DFT results

Formula; Space group; Theory; Remark; Result
KTlS2; I4/mcm; PET-OMAD-S (machine-learned potential); -; volume of the conventional unit cell (Z = 4) 407.6 Å³
VMn₃Se₆; R3̄; SevenNet-0 (machine-learned potential); -; "volume of the conventional unit cell (hexagonal axes) 625.3 Å³; number of formula units Z 3"
Nb2VZn; P4/mmm; DFT-r2SCAN; -; volume of the conventional unit cell (Z = 1) 63.32 Å³
Ag₅InSn₂; Pmm2; DFT (LDA); -; "volume of the conventional unit cell (8 atoms) 150.8 Å³; volume per atom 18.85 Å³"
Rb₃Pt₄In₃; Cmmm; DFT-r2SCAN; -; "volume of the conventional unit cell 567.4 Å³; number of atoms in the cell 20; volume per atom 28.37 Å³"
Fr₅AgO₂Te; P4/mmm; r2SCAN+rVV10; -; "volume of the conventional unit cell 362.6 Å³; number of atoms in the cell 9"
Chevrel-phase LaMo₆Se₈; -; DFT-r2SCAN; -; volume of the conventional unit cell (hexagonal axes, 45 atoms) 958.9 Å³
Zr₂VAl₃; R3̄m; r2SCAN-L; -; volume of the conventional unit cell (hexagonal axes, Z = 3) 325.6 Å³
copper disulfide; Pnnm; revPBE; -; "volume of the conventional unit cell 103.8 Å³; number of atoms in the cell 6"
Ca₆AgGa₅; Cmmm; DFT-r2SCAN; -; "volume of the conventional unit cell 586.1 Å³; number of atoms in the cell 24"
magnesium cyanamide; P6₃/mmc; PET-OMat-S (machine-learned potential); -; "volume of the conventional unit cell 89.59 Å³; number of formula units Z 2"
Ti₄N; Cmmm; PET-OMAD-S (machine-learned potential); -; volume of the conventional unit cell (10 atoms) 141.1 Å³
Zn₅CN₂; P222₁; r2SCAN+rVV10; -; "volume of the conventional unit cell 1080 Å³; number of formula units Z 10; volume per atom 13.50 Å³"
VFe₂Rh; I4/mmm; DFT-PBEsol; doubtful; volume of the conventional unit cell (Z = 2) 93.78 Å³
FeSi-type RuGe; -; DFT-r2SCAN; -; volume of the conventional unit cell (Z = 4) 115.1 Å³
LuTe3; Cmcm; r2SCAN+rVV10; -; "volume of the conventional unit cell 465.4 Å³; number of formula units Z 4; volume per atom 29.09 Å³"